Calculated properties

Compound	Space group	Method	Theoretical band gap E_g [eV]
MgCoMnF6	P-31c, no. 163	HSE06	4.93